Simulation summary

Compound; Space group; Method; Result
CaCd5O6; C2/m; r2SCAN shifted to the HSE06 gap; "calculated onset above band gap 1.17 eV; onset of direct absorption at 10 per μm 3.18 eV; direct absorption at 589 nm 0.070 per μm; efficiency of an ideal solar cell 0.5 μm thick by direct absorption 5.7 %"
Ba3Sc2V2As2O5; I4/mmm; DFT-r2SCAN; "density 5.51 g/cm³; energy above competing phases -3 meV/atom; cohesive energy 5.65 eV/atom"